Simulation summary

DFT (r2SCAN) predicts that Cu2HgSiS4 (Pmn21) has a vibrational entropy at 50 K of 39.2 J/(mol K), a vibrational entropy at 100 K of 94.4 J/(mol K), a vibrational entropy at 200 K of 186.4 J/(mol K), a vibrational entropy at 298 K of 253.6 J/(mol K), a vibrational entropy at 600 K of 384.0 J/(mol K) and a vibrational entropy at 1000 K of 484.0 J/(mol K).
DFT (r2SCAN) gives tetragonal GeRu₅Si₂Y₂ (No. 127) an E above hull of 55 meV per atom, an atomisation energy per atom of 5.97 eV atom⁻¹, a DOS at the Fermi level of 0.31 per eV per atom, a γ_bare of 7.3 mJ/(mol K²) and a calculated density of 8.60 g/cc.
DFT (r2SCAN) gives tetragonal AgCa₂Pt₃Sn₄ (No. 115) an E above hull of 67 meV per atom, an atomisation energy per atom of 4.39 eV atom⁻¹, a DOS at the Fermi level of 0.40 per eV per atom, a γ_bare of 9.4 mJ/(mol K²), a calculated density of 9.13 g/cc and a formation energy E_f calculated with spin–orbit coupling (SOC) of -0.661 eV atom⁻¹.
PBEsol+DMFT gives Mn3Cu (Pmmn) (on the lattice of Ni3Cu) a γ of 26.420 mJ/(mol K²).
PBEsol+DMFT gives hexagonal MnMoP₂ (No. 194) a γ of 31.224 mJ/(mol K²).
DFT (r2SCAN) gives orthorhombic DyGe₂Ni (No. 63) an E above hull of 0.0 meV per atom, a DOS at the Fermi level of 0.38 per eV per atom, a γ_bare of 3.60 mJ/(mol K²) and a calculated density of 8.72 g/cc.
DFT (r2SCAN) predicts that tetragonal Ge₂LaMnSc (No. 119) has an E above hull of 33 meV per atom, an atomisation energy per atom of 4.57 eV atom⁻¹, a DOS at the Fermi level of 0.12 per eV per atom, a γ_bare of 1.40 mJ/(mol K²) and a calculated density of 5.85 g/cc.
DFT (r2SCAN) gives monoclinic LiO₈Os₂Tl (No. 12) an E above hull of 47 meV per atom, an atomisation energy per atom of 4.72 eV atom⁻¹, a DOS at the Fermi level of 0.05 per eV per atom, a γ_bare of 1.4 mJ/(mol K²), a calculated density of 6.08 g/cc and a formation energy E_f calculated with spin–orbit coupling (SOC) of -1.154 eV atom⁻¹.
DFT (r2SCAN) gives monoclinic InNb₂Ti₂ (No. 12) an E above hull of 66 meV per atom, an atomisation energy per atom of 5.02 eV atom⁻¹, a DOS at the Fermi level of 0.82 per eV per atom, a γ_bare of 9.65 mJ/(mol K²) and a calculated density of 7.12 g/cc.
r2SCAN+U predicts that NaCrF6 (Pnma) has a vibrational entropy at 50 K of 26.4 J/(mol K), a vibrational entropy at 100 K of 70.4 J/(mol K), a vibrational entropy at 200 K of 147.2 J/(mol K), a vibrational entropy at 298 K of 207.2 J/(mol K), a vibrational entropy at 600 K of 330.4 J/(mol K) and a vibrational entropy at 1000 K of 428.0 J/(mol K).
PBEsol+DMFT gives tetragonal Cu₂Ga₂HfIr₂Ti (No. 115) a γ of 12.968 mJ/(mol K²).
r2SCAN+U predicts that trigonal GeMnO₆Te (No. 163) has a C_v(50 K) of 18.9 J/(mol K), a C_v(100 K) of 57.6 J/(mol K), a C_v(200 K) of 121.5 J/(mol K), a C_v(298 K) of 161.1 J/(mol K), a C_v(600 K) of 204.3 J/(mol K) and a C_v(1000 K) of 216.9 J/(mol K).